Computed values

At the r²SCAN+D3(BJ)-ATM level, CuB2C8N8 (C2/m) shows a V/N of 14.9 Å3/atom.
According to r²SCAN+rVV10, Ba3MgO (Pm-3m) has a distance between the nearest barium and oxygen atoms of 2.78 angstrom and a distance between the nearest barium and magnesium atoms of 3.94 angstrom.
According to DFT (PBEsol), YbNi4P2 (P42/mnm) has an electronic DOS in a window of about ±0.4 eV centered on the Fermi energy of 1.795 states/eV per atom.
According to DFT (PBEsol), Ga2Se2Te (I41md) (uniaxially strained by +0.5% along [001]) (remark: without LO-TO splitting) has a highest optical phonon frequency at Γ of 283 cm⁻¹.
According to r²SCAN+rVV10, VOI2Br (C2/m) has a μ_V of 0.52 μ_B, a μ_O of -0.07 μ_B and a μ_Br of -0.05 μ_B.
At the r²SCAN+rVV10 level, Zn2MnI6 (P-31m) shows a crystal density of 5.394 g/cc, an average distance from each atom to its closest neighbor of 2.848 angstrom, an a of 7.038 angstrom, a unit-cell parameter c of 6.797 angstrom and an avg. NN distance at the Zn site (6 neighbors) of 2.843 angstrom.
At the r²SCAN+rVV10 level, CrIrTe4 (C2/m) shows a total DOS at the Fermi energy calculated with SOC of 0.56 per eV per atom.
According to r²SCAN+rVV10, C8H20Br4N2Pb (P21/c) has an E_hull of 111 meV/atom, a cohesive energy (E_coh) of 3.92 eV per atom, a crystal density of 2.71 g/cc and a SOC-corrected formation energy of -0.287 eV per atom.
At the r²SCAN+rVV10 level, CaAu2BiSb (P21/m) shows an Im ε_inter at ħω = 3 eV of 16 and an Im ε_inter at ħω = 5 eV of 6.0.
According to EAM (force field), the (10-11) surface of Ag5Al2 (R-3m) (12.5 Å film) has a surface energy γ of 1.06 J/m2.
According to r²SCAN with HSE06 band edges, Al substituting for Mg in BaSr2MgSi2O8 (P-3m1) (optimal growth conditions for forming the defect) (remark: further charges may be stable) has an energy of formation for net charge +1 with the electron chemical potential at the VBM of -3.45 eV and an energy of formation for net charge -1 with the electron chemical potential at the VBM of 9.58 eV.
According to DD-RSH-CAM, Cl substituting for Se in Ba2TeSe2 (I4/mmm) (remark: further charges may be stable) has a (+1/-1) thermodynamic transition level above the valence band edge of 1.42 eV and a (+1/-1) thermodynamic transition level below the conduction band edge of 0.84 eV.
According to r²SCAN with HSE06 band edges, F on S's site in Ag2CdGeS4 (Pmn21) (site 2a at 0 0.38 0.87, in the growth that favours it most) has an energy of formation for net charge +1 with the electron chemical potential at the VBM of -0.01 eV and an energy of formation for net charge -1 with the electron chemical potential at the VBM of 2.63 eV.
At the DFT (r2SCAN) level, SrLaCu10 (Pmmm) shows a worst-axis resistivity scaling figure of merit ρ0 × λ of 18.7 ×10⁻¹⁶ Ω m².
According to r²SCAN+U shifted to the HSE06 gap, Sr2NiTiO6 (Fm-3m) has a n∞ of 2.76, an electronic part of the relative permittivity (εel) of 7.60, a refractive index at 589 nm of 4.14, a threshold energy for direct absorption of 1 per micrometer of 2.06 eV, a calculated E_onset − Eg of 0.44 eV and a threshold energy for direct absorption of 10 per micrometer of 2.12 eV.
According to r²SCAN+DMFT at 600 K with a fixed double counting, MgFeIr (Imma) has a magnetic-ion contribution to the states at the poorer edge of the DMFT gap (0 if there is no gap or a wide band sets it) of 0.00 %.
At the DFT (r2SCAN) level, YIrGa2 (Cmcm) shows an Im ε_inter at ħω = 0.5 eV of 32, an Im ε_inter at ħω = 0.75 eV of 28, an Im ε_inter at ħω = 1 eV of 25, an Im ε_inter at ħω = 1.25 eV of 25, an Im ε_inter at ħω = 1.5 eV of 19 and an Im ε_inter at ħω = 2 eV of 20.
At the PBEsol+D3 level, Ca2SiF8 (C2/m) shows a lowest q = 0 optical phonon frequency ν_opt (minus sign if imaginary) of 104.0 cm⁻¹.
At the hybrid DFT (HSE06) level, hole carriers in SmIrSi3 (I4mm) shows a maximum power factor divided by relaxation time at room temperature of 0.59 ×10¹⁰ W/(m K² s), a maximum power factor divided by relaxation time at 600 K of 1.6 ×10¹⁰ W/(m K² s) and a maximum power factor divided by relaxation time at 900 K of 2.2 ×10¹⁰ W/(m K² s).
According to hybrid DFT (HSE06), the (10-11) facet of AlB2-type ScB2 (film thickness 8.5 Å) has a calculated Eg of 0.00 eV. When bulk ScB2 (P6/mmm) is measured, the band gap is 0 eV (a metal, no gap).
At the DFT (PBEsol) level, Ti substituting for Cr (site 1 of 3) in W5Cr3N8 (P3m1) (8.33% Ti substitution) shows an electronic DOS in a window of about ±0.4 eV centered on the Fermi energy of 0.525 states/eV per atom, a spin polarisation in the vicinity of the Fermi level of 19.92 %, a cell spin magnetic moment of 20.12 μ_B and a largest atomic spin magnetic moment of 1.520 μ_B.
At the hybrid DFT (HSE06) level, C15H11NO4 (P-1) shows a calculated minimum direct energy gap of 3.68 eV and a bandgap calculated with spin–orbit coupling (SOC) of 3.68 eV.
At the HSE06 without dispersion (on r²SCAN+rVV10's structures) level, SrBi2O4 (C2/m) (scheme: MBD-FI, parts: layers) shows an exfoliation energy per unit area from dispersion-uncorrected HSE06 of 0.8 meV/Å².
According to hybrid DFT (HSE06), Co2Ni4Ga2C (P4/mmm) has a largest unsigned sphere-projected magnetic moment among cobalt sites of 1.51 μ_B and a largest unsigned sphere-projected magnetic moment among nickel sites of 0.73 μ_B.